{"formula": "tetragonal intermetallic YAgGa3", "sg": "No. 119", "xc": "r2SCAN", "average QTAIM atomic volume of Y [Å^3]": 17.1, "average QTAIM atomic volume of Ag [Å^3]": 20.8, "average QTAIM atomic volume of Ga [Å^3]": 19.0}
{"formula": "C14 MgCo2", "sg": "P63/mmc", "case": "(10-10) surface", "xc": "RPBE", "RPBE molecular adsorption energy of N2 [eV]": -0.50}
{"formula": "ML WSe2/Sb (0001) interface", "xc": "r2SCAN+rVV10 with HSE06 band edges", "remark": "this method failed a lab check: a barrier's change between two contacts, against spectra", "ΦBn [eV]": 0.627, "ΦBp [eV]": 1.122}
{"formula": "ScAgNiGa", "sg": "F-43m", "xc": "LDA", "electronic DOS in a window of about ±0.2 eV centered on the Fermi energy [states/eV per atom]": 0.601, "average electron speed at the Fermi level [10⁵ m/s]": 4.474}
{"formula": "monoclinic intermetallic Ag2Au3Zn7", "sg": "No. 10", "xc": "r2SCAN", "worst-axis resistivity scaling figure of merit ρ0 × λ [×10⁻¹⁶ Ω m²]": 22.1}
{"formula": "rhombohedral TlInSn2Br6 (thallium indium tin bromide)", "sg": "No. 146", "xc": "r2SCAN+rVV10 shifted to the HSE06 gap", "RI at 589 nm (polarization ⊥ c)": 2.43, "index of refraction along c at a wavelength of 589 nm": 2.40}
{"formula": "Sr3In2Ge", "sg": "Cmcm", "case": "(010) surface, ending in Sr over 2 Sr", "xc": "r2SCAN", "specific surface energy [J m⁻²]": 0.4}
{"formula": "rhombohedral B2Al3NP4", "sg": "No. 160", "xc": "PBEsol", "electronic DOS in a window of about ±0.2 eV centered on the Fermi energy [states/eV per atom]": 0.086}
{"formula": "monoclinic Ge(SO3)2", "sg": "No. 14", "case": "Al-for-Ge substitution (Al_Ge)", "xc": "r2SCAN with HSE06 band edges", "remark": "further charges may be stable", "number of unpaired electrons (q = 0)": 1, "number of unpaired electrons (q = -1)": 0.00}
{"formula": "P4/mmm MnPt(110) on Pnma YCuS2(101)", "xc": "r2SCAN+rVV10", "remark": "this method failed a lab check: work of separation", "work of separation [J m⁻²]": 1.66}
{"formula": "trigonal RbAgMnBr6 (rubidium silver manganese bromide)", "sg": "No. 149", "xc": "r2SCAN+U+rVV10", "closest Mn–Br contact distance [Å]": 2.64, "closest Ag–Br contact distance [Å]": 2.67, "closest Rb–Br contact distance [Å]": 3.37}
{"formula": "rhombohedral Cs4BeSb2 (cesium beryllium antimonide)", "sg": "No. 166", "xc": "PBEsol", "electron effective mass [m₀]": 0.29}
{"formula": "CaTa2O(P4O13)(P2O7)", "sg": "C2/m", "case": "Ca vacancy, in the growth that favours it most", "xc": "r2SCAN with HSE06 band edges", "remark": "further charges may be stable", "energy of defect formation with the Fermi level at the gap centre [eV]": 3.38}
{"formula": "orthorhombic intermetallic YPd", "sg": "No. 63", "case": "+2.4% [010] uniaxial strain", "xc": "MEAM (force field)", "lowest optical-branch frequency at the BZ center (negative for an imaginary mode) [cm⁻¹]": 37.80}
{"formula": "monoclinic C5H5CdIN6O", "sg": "No. 14", "xc": "r2SCAN+rVV10", "occupation n_4d per Cd atom": 10, "centroid of the occupied Cd 4d PDOS (E_VBM = 0) [eV]": -6.69, "occupation n_2p per C atom": 2.4, "centroid of the occupied C 2p PDOS (E_VBM = 0) [eV]": -5.44, "occupation n_2p per O atom": 5.1, "centroid of the occupied O 2p PDOS (E_VBM = 0) [eV]": -4.26}
{"formula": "beta-diantimony tetroxide", "xc": "r2SCAN", "electron effective mass [m₀]": 0.82}